At the BEEF-vdW level, InSbTe3 [Cm] (remark: doubtful: this method may have relaxed the cell to another structure than the given one) shows a unit cell volume of 351.0 Å³ and a number of atoms in the cell of 10.
At the r2SCAN level, KMgBr3 [Pnma] shows a unit cell volume of 577.6 Å³ and a number of atoms in the cell of 20.
According to r2SCAN, MgIr5Zn2B2 [P4/mbm] has a unit cell volume of 257.2 Å³ and a number of formula units Z of 2.
At the r2SCAN+U level, CoSi2O5 [Cccm] shows a unit cell volume of 468.2 Å³ and a number of atoms in the cell of 32.
According to r2SCAN, HfIrGe [Pnma] has a unit cell volume (12 atoms) of 197.2 Å³.
According to r2SCAN, NaIr2B2 [Fddd] has a unit cell volume (40 atoms) of 570.4 Å³ and a volume per atom of 14.26 Å³.
At the r2SCAN level, PtIn [P213] shows a unit cell volume (Z = 4) of 143.7 Å³.
At the PBEsol level, MgTiRu2 [P4/mmm] shows a unit cell volume (4 atoms) of 57.85 Å³ and a volume per atom of 14.46 Å³.
At the PBEsol level, K3NbO8 [I-42m] shows a unit cell volume of 361.2 Å³ and a number of atoms in the cell of 24.
According to r2SCAN, MgPtZn4 [F-43m] has a unit cell volume of 342.0 Å³ and a number of formula units Z of 4.
According to r2SCAN+rVV10, TlSiI3 [Pna21] has a unit cell volume of 746.0 Å³ and a number of atoms in the cell of 20.
At the r2SCAN level, BaSb [P-6m2] shows a unit cell volume (Z = 2) of 175.0 Å³.
According to r2SCAN+rVV10, ordered NiSi0.25Ge0.75 [Cm] has a unit cell volume (16 atoms) of 205.2 Å³.
According to PBEsol, MgSc5Mn3Ni3 [Imm2] has a unit cell volume of 374.7 Å³ and a number of atoms in the cell of 24.
At the PBEsol level, MnNi6Zn [P-6m2] shows a unit cell volume of 86.87 Å³, a number of atoms in the cell of 8 and a volume per atom of 10.86 Å³.
According to PBEsol, CuAgCr2Ti2S8 [Imm2] has a unit cell volume of 491.8 Å³ and a number of atoms in the cell of 28.